{"formula": "orthorhombic TiCaO3", "sg": "Pnma", "xc": "r2SCAN with independent particles and HSE06's gap, where absorption reaches 1 per μm", "photon energy at which the absorption coefficient reaches 1 μm⁻¹ [eV]": 3.97}
{"formula": "Al4SiC4", "sg": "Pnma", "case": "gap: HSE06, wavelength: 589, thickness: 500", "xc": "r2SCAN with independent particles and HSE06's gap, where absorption reaches 1 per μm", "remark": "1.45 eV above the gap", "photon energy at which the absorption coefficient reaches 1 μm⁻¹ [eV]": 3.49}